DFT results

At the r2SCAN meta-GGA level, orthorhombic NiCo (Pmma) (partner: MgO(001)) shows a work of adhesion to MgO(001) by r2SCAN of 1.20 J/m² and a wetting ratio with MgO(001) by r2SCAN of 0.22.